Simulation summary

Al3BP3As (Pmm2), +0.75% biaxial strain in the (001) plane by GFN1-xTB (tight binding) -> strain energy 0.775 meV per atom, mean biaxial stress (tension positive) 0.861 GPa
At4 Ca1 Fr2 (I4/mmm) by r2SCAN+rVV10 -> CBM effective mass 0.26 m_0
Bi1 Sb1 (R3m) by r2SCAN+rVV10 -> CIE 1976 lightness 91, CIE a* -2, yellowness (b*) -2, C* value in CIELAB color space 2
pyrochlore Nd2Ru2O7 by HSE06 (remark: 4f levels left out) -> calculated lowest direct bandgap 1.71 eV
O3 Ti1 V1 (R-3) by r2SCAN+U -> net magnetization 0.00 Bohr magnetons per atom
Ta5Mo4Pt (P4/mmm) by r2SCAN -> plasma energy 4.65 eV, square root of the mean-square Fermi velocity 5.04 ×10⁵ m/s, ρλ 12.5 ×10⁻¹⁶ Ω m², min. plasma freq. 4.06 eV, maximum Drude plasma frequency 4.92 eV, figure of merit ρλ along the optimal transport axis 10.8 ×10⁻¹⁶ Ω m²
Cr3Rh4Ir (I4/mmm), 193Ir Mössbauer spectrum by r2SCAN -> chemical isomer shift of Ir relative to iridium metal 1.07 mm/s
K4MnRu4(CO3)8·8H2O (P-1) by r2SCAN+U+rVV10 -> average volume of potassium atoms by Bader partitioning 19.4 Å³, average volume of manganese atoms by Bader partitioning 10.2 Å³, average volume of ruthenium atoms by Bader partitioning 12.4 Å³, average volume of hydrogen atoms by Bader partitioning 1.9 Å³, average volume of carbon atoms by Bader partitioning 3.4 Å³, average volume of oxygen atoms by Bader partitioning 15.8 Å³
Ga4 Pt3 Ru1 Y2 (P-4m2) by r2SCAN -> interband part of Im ε(ω) at a photon energy of 3 eV 8.4, interband part of Im ε(ω) at a photon energy of 5 eV 6.5
C14H26N2O12Zn (P-1) by r2SCAN+rVV10 -> shear modulus 7.9 GPa, modulus of elasticity 21.0 GPa, ν 0.34, density 1.68 g/cc, incompressibility K 16.9 GPa, universal anisotropy index A^U 13
Er4 F1 Na5 O16 Si4 (I-4) by r2SCAN -> Fröhlich α (electrons) 2.80, electron polaron stabilization energy 167 meV, polaron-renormalized electron effective mass 0.88 m_0, Fröhlich α (holes) 10.4, averaged LO-phonon energy ELO 58 meV
Ge3 S1 Y5 (P63/mcm) by r2SCAN -> cell volume per atom 23.5 Å³/atom
Ni1 Pt1 Sb4 (1 1 0) surface (P2/m), thickness t = 9.5 Å by r2SCAN+rVV10 -> surface energy 0.89 J/m2
Bi2 In1 Zr2 (P4/mbm) by r2SCAN+rVV10 -> In quadrupolar coupling magnitude 650 MHz, highest ν_NQR(In) 108 MHz, electric field gradient Vzz at Bi 27.3 ×10²¹ V/m², quadrupole asymmetry parameter for bismuth 0.13, Bi quadrupolar coupling magnitude 279 MHz, highest ν_NQR(Bi) 46.4 MHz
Br5 Cs2 F1 U1 (Cm) by r2SCAN+U shifted to the HSE06 gap -> photon energy at which the direct absorption coefficient reaches 1 μm⁻¹ 4.48 eV, calculated absorption edge offset above Eg 1.20 eV, photon energy at which the direct absorption coefficient reaches 10 μm⁻¹ 5.27 eV, optical absorption coefficient for vertical transitions at a wavelength of 589 nm 0.00 per μm, photovoltaic efficiency limit of a 0.5 μm film from direct optical transitions 0.6 %
Rb2LiScF6 (Fm-3m) by QSGW -> lowest direct quasiparticle bandgap at the QSGW level 14.43 eV
Ge1 I4 O12 (P-1) by r2SCAN+rVV10 -> mdh* 2.1 m_0, effective density of states in the valence band at 300 K 7.6e+19 per cm³, energy separation ΔE to the next valence band 0.33 eV
Ba2Zn2GeSi (P4mm) by r2SCAN -> R at λ = 450 nm 50 %, R at λ = 550 nm 52 %, R at λ = 633 nm 52 %, R at λ = 650 nm 51 %
As2 Rh9 Sn3 Y3 (P-62m) by r2SCAN -> plasma energy 3.31 eV, square root of the mean-square Fermi velocity 4.04 ×10⁵ m/s, ρλ 22.5 ×10⁻¹⁶ Ω m², min. plasma freq. 1.93 eV, maximum Drude plasma frequency 5.04 eV, figure of merit ρλ along the optimal transport axis 10.5 ×10⁻¹⁶ Ω m²
Ag3(SO4)F (P-43m), electrons by HSE06 + spin-orbit coupling -> thermoelectric power at 900 K and a carrier density of 1e+18 cm⁻³ -532 uV/K, thermoelectric power at 900 K and a carrier density of 1e+19 cm⁻³ -336 uV/K, thermoelectric power at 900 K and a carrier density of 1e+20 cm⁻³ -154 uV/K
Na1 Nd1 Se2 (R-3m) by r2SCAN + spin-orbit coupling -> ratio of a-axis electrical conductivity to relaxation time at 900 K without doping 5.8e-05 ×10¹⁸ per Ω m s, σc/τ (undoped, 900 K) 4.5e-05 ×10¹⁸ per Ω m s
YAlC (Cmcm) by HSE06 -> calculated bandgap energy 0.00 eV
Pb8O5(AsO4)2 (C2/m) by r2SCAN -> electron effective mass at 19° from the c axis 0.30 m_0, electron mass parallel to the b-axis 0.39 m_0, effective mass of conduction electrons along a direction inclined 19° to the reciprocal lattice vector a* 0.41 m_0
Co5 Fe2 Ti1 (I4/mmm) by r2SCAN -> optical absorption per unit volume of a small spherical particle in water between 400 and 700 nm 8.5 μm²/μm³, optical absorption per unit volume of a small spherical particle in water between 700 and 1350 nm 5.0 μm²/μm³
F10 Hf2 O2 Rb4 (C2/m) by r2SCAN+rVV10 -> net magnetization 0.00 Bohr magnetons per atom
Fe5ZnAl2 (I4/mmm) by r2SCAN -> μ_0M_s 1.43 T, spin polarization at the Fermi level -57 %
Co1 Ga2 O4 (Imma) by r2SCAN0 -> ΔHf -2.09 eV per atom
YB6 (111) on top of Na3P (10-10) by r2SCAN+rVV10 with HSE06 band edges (remark: this method failed a lab check: a barrier's change between two metals on one substrate) -> ΦBn -0.176 eV, ΦBp 1.33 eV
Br5 Cl1 K2 Tc1 (I4mm) by r2SCAN+rVV10 shifted to the HSE06 gap -> calculated absorption edge offset above Eg 0.26 eV, photon energy at which the direct absorption coefficient reaches 10 μm⁻¹ 2.98 eV, optical absorption coefficient for vertical transitions at a wavelength of 589 nm 0.00 per μm, photovoltaic efficiency limit of a 0.5 μm film from direct optical transitions 7.6 %
Ag1 Cu1 O4 Sr2 (P4/mmm), n-type carriers by HSE06 + spin-orbit coupling -> thermoelectric power at 900 K and a carrier density of 1e+18 cm⁻³ 38 uV/K, thermoelectric power at 900 K and a carrier density of 1e+19 cm⁻³ 38 uV/K, thermoelectric power at 900 K and a carrier density of 1e+20 cm⁻³ 37 uV/K, thermoelectric power at 900 K and a carrier density of 1e+21 cm⁻³ 14 uV/K
BaNiTiS3 (Cmcm) by r2SCAN -> cell volume per atom 19.4 Å³/atom
Cd1 Mg4 S5 (I-4m2), temperature: 600 K by r2SCAN -> upper cut-off frequency enclosing 50% of the integrated spectral thermal conductivity κ(ω) 76 cm^-1, upper cut-off frequency enclosing 90% of the integrated spectral thermal conductivity κ(ω) 165 cm^-1